DFT results

Ti$_3$Mn/a-Al$_2$O$_3$ by r2SCAN (remark: a learned potential made the glass) → work function of the parted electrode 3.428 eV, unrelaxed work of separation 3.791 J/m²
Th$_2$CeBa$_3$N$_6$ [C2/m] by r2SCAN → distance to the next valence band 0.18 eV
MoCrCa$_2$O$_6$ [P2$_1$/c] by r²SCAN+U shifted to the HSE06 gap → calculated onset above band gap 0.34 eV, onset of direct absorption at 10 per μm 1.97 eV, direct absorption at 589 nm 9.3 per μm, efficiency of an ideal solar cell 0.5 μm thick by direct absorption 21.1 %
CsBe4As3 [P4/mmm], +3% uniaxial strain along [001] by PBEsol → volume 18.7 Å³ per atom
Im-3m V(110) on F-43m LiAlGe(110) by r²SCAN+rVV10 (remark: this method failed a lab check: work of separation) → work of separation 3.31 J/m²
AgPd$_2$Y$_6$ [Immm] by r2SCAN → absorption of a small sphere in water (400 to 700 nm) 24 μm²/μm³, absorption of a small sphere in water (700 to 1350 nm) 5.3 μm²/μm³
YBa$_2$TlS$_5$ [Cmc2$_1$] by r²SCAN+rVV10 → field gradient Vzz (Tl) 35.1 ×10²¹ V/m², field gradient's asymmetry (Tl) 0.64, field gradient Vzz (Y) -2.57 ×10²¹ V/m², field gradient's asymmetry (Y) 0.28
Mg3N2 [P63/mmc] by r2SCAN → isochoric specific heat at 298 K 0.921 J/(g K)
Cu6MgOF11 [P1] by r²SCAN+U → quadrupole coupling size (O) 3.39 MHz, highest NQR line (O) 0.953 MHz
zinc-blende GaSb [F-43m], Be on Ga's site next to a vacancy of Sb by r2SCAN (remark: the host may rearrange around Be_Ga–v_Sb(-2)) → metastable transition level above valence band (-1/-2) 0.27 eV
Ga$_2$NiSc [Cmcm] by r2SCAN (remark: metallic, and in good metals electrons carry most of the heat) → electronic thermal conductivity by Wiedemann Franz at 300 K 38 W/(m K), bulk over shear modulus 1.72, longitudinal sound speed 5.66 km/s, transverse sound speed 3.24 km/s, mean sound speed 3.60 km/s, Debye temperature 431 K, minimum lattice thermal conductivity 1.1 W/(m K)
PdMgSr$_3$O$_6$ [R$\bar{3}$c] by r2SCAN → vibrational free energy (50 K) 57 meV/atom, vibrational free energy (100 K) 55 meV/atom, vibrational free energy (200 K) 45 meV/atom, vibrational free energy (298 K) 27 meV/atom, vibrational free energy (600 K) -67 meV/atom, vibrational free energy (1000 K) -248 meV/atom